First-principles data

Dy5Ni2Sb (I4/mcm) by PBEsol+DMFT at 600 K with a fixed double counting, paramagnetic (remark: 4f levels left out; 4f moments left out) -> Eg (DMFT, paramagnetic) 0.0 eV, m*/m_DFT from DMFT 1.05, γ_DMFT per f.u. 17.1 mJ/(mol K²), largest instantaneous local magnetic moment along one axis from DMFT 1.03 Bohr magnetons, largest long-lived local moment along one axis in paramagnetic DMFT 0.05 Bohr magnetons